Task: estimate the PBEsol result for Ca<sub>2</sub>Cd<sub>2</sub>AlAs (calcium cadmium aluminum arsenide) in P-6, hexagonal.
Answer: volume of the unit cell (18 atoms) 415.3 Å³ and volume per atom 23.07 Å³

Q: What does PBE+U give for ilmenite MnNiO<sub>3</sub>?
A: The volume of the unit cell (hexagonal axes, Z = 6) is 295.5 Å³.

Task: estimate the r2SCAN+U result for 2H-NiBaO3.
Answer: volume of the unit cell 132.1 Å³ and number of formula units Z 2

Q: What does PET-OMat-S (machine-learned potential) give for KCrO2 in C2/m?
A: The volume of the unit cell (8 atoms) is 101.3 Å³ and the volume per atom is 12.66 Å³.

Q: What does r2SCAN+D4 give for N<sub>6</sub>OSb<sub>4</sub> in Pnnm, orthorhombic?
A: The volume of the unit cell is 464.1 Å³ and the number of formula units Z is 2.

Task: estimate the r2SCAN result for SSn<sub>6</sub>Te<sub>5</sub> in P-3m1, trigonal.
Answer: volume of the unit cell 370.3 Å³, number of formula units Z 1 and volume per atom 30.86 Å³

Q: What does SCAN+rVV10 give for MgSe (magnesium selenide) in R3m, rhombohedral?
A: The volume of the unit cell (hexagonal axes) is 466.2 Å³ and the number of formula units Z is 9.

Task: estimate the r2SCAN+rVV10 result for As<sub>2</sub>CdN<sub>2</sub>Th<sub>2</sub>Zn in R-3m, rhombohedral.
Answer: volume of the unit cell (hexagonal axes) 950.4 Å³ and number of formula units Z 6